DFT results

1. tetragonal AgCu₂SbS₄ (I-42m), substitutional Cr impurity at the Cu site (Cr_Cu), in the growth limit that most favours this defect: r2SCAN with HSE06 band edges (remark: further charges may be stable) formation energy with Fermi level in mid gap 2.94 eV
2. monoclinic Ba₅SrO₆ (C2/m), substitutional Ni impurity at the Sr site (Ni_Sr), in the growth limit that most favours this defect: r2SCAN with HSE06 band edges formation energy with Fermi level in mid gap 1.60 eV
3. monoclinic LiCuCO₃ (P2₁/c), substitutional Zn impurity at the Cu site (Zn_Cu), in the growth limit that most favours this defect: r2SCAN with HSE06 band edges formation energy with Fermi level in mid gap 2.29 eV
4. fluoborite (Mg₃(BO₃)F₃), substitutional Cl impurity at the O site (Cl_O), in the growth limit that most favours this defect: r2SCAN with HSE06 band edges formation energy with Fermi level in mid gap 2.52 eV
5. CsNaTiO3 (Cmcm), interstitial O, in the growth that favours it most: r2SCAN with HSE06 band edges formation energy with Fermi level in mid gap 2.14 eV
6. triclinic Ag₆Mo₁₀O₃₃ (P-1), substitutional Ta impurity at the Mo site (Ta_Mo), Wyckoff 2i, x = 0.18, y = -0.0, z = 0.68, at equilibrium with the decomposition phases: r2SCAN with HSE06 band edges (remark: further charges may be stable) formation energy with Fermi level in mid gap 1.24 eV
7. coesite (silicon(IV) oxide), substitutional C impurity at the O site (C_O), 8f position, fractional coordinates 0.23, 0.35, 0.67, synthesis conditions most favouring the defect: r2SCAN with HSE06 band edges (remark: further charges may be stable) formation energy with Fermi level in mid gap 3.92 eV
8. orthorhombic BaAl₄O₇ (Pnma), substitutional N impurity at the O site (N_O), 8d site (0.19, 0.53, 0.15), growth conditions most favorable to the defect: r2SCAN with HSE06 band edges formation energy with Fermi level in mid gap 1.74 eV